- In₂O₃ (No. 60), carbon substitutional on oxygen (C_O), site 8d at 0.15 0.39 0.4: HSE06 (remark: further charges may be stable) (4+/3+) CTL above the VBM 2.25 eV, (4+/3+) CTL below the CBM 0.22 eV, (3+/2+) CTL above the VBM 2.35 eV, (3+/2+) CTL below the CBM 0.12 eV, (2+/1+) CTL above the VBM 2.42 eV, (2+/1+) CTL below the CBM 0.06 eV
- (H₃O)Br·H₂O (No. 14): r²SCAN+rVV10 calculated bandgap energy 4.9 eV
- Rb₂NaScI₆ (No. 225): r²SCAN+rVV10 average electron effective mass 2.40 m_e
- CsRb₅Bi₂ (No. 156): r²SCAN+rVV10 second-order elastic constant C11 20.1 GPa, second-order elastic constant C12 9.3 GPa, second-order elastic constant C13 3.5 GPa, second-order elastic constant C33 23.2 GPa, second-order elastic constant C44 3.5 GPa, second-order elastic constant C14 0.1 GPa